First-principles data

DFT-r2SCAN run on NaFe4N4 (R-3m) finished: crystallographic density D_x = 4.96 g/cm³, signed distance to the hull of all other phases (positive above) = 31 meV per atom, crystal binding energy relative to isolated atoms = 4.47 eV atom⁻¹, N(E_F) = 0.13 per eV per atom
r²SCAN+U and HSE06 run on FeSnSbO6 (P42nm) (remark: signs depend on the cell's orientation) finished: piezoelectric charge coefficient d15 = -0.3 pC/N, piezoelectric charge coefficient d31 = 0.0 pC/N, piezoelectric charge coefficient d33 = 0.0 pC/N
DFT-r2SCAN run on AlP3O9 (Cc) finished: formation enthalpy = -2.54 eV atom⁻¹
DFT-HSE06 run on Sc3ZrAs2 (P-4m2), in the unit cell of Sc3ZrSb2 finished: computed energy band gap = 0.00 eV
DFT-r2SCAN run on Ti8PtAg3 (P4/mmm) finished: Bader volume averaged over Ti sites = 13.5 Å^3, Bader volume averaged over Pt sites = 22.3 Å^3, Bader volume averaged over Ag sites = 22.2 Å^3
r²SCAN+rVV10 run on TlIrOCl4 (C2/m) finished: computed single-layer band gap = 0.00 eV
HSE06+SOC run on CuC4ONH7Cl (C2/m), electron carriers finished: maximum power factor divided by relaxation time at room temperature = 7.9 ×10¹⁰ W/(m K² s), maximum power factor divided by relaxation time at 600 K = 12 ×10¹⁰ W/(m K² s), maximum power factor divided by relaxation time at 900 K = 12 ×10¹⁰ W/(m K² s)
r²SCAN+U run on ZnMn4F10 (R-3m) finished: nearest-neighbour Zn–F distance = 2.10 Å, nearest-neighbour Mn–F distance = 2.19 Å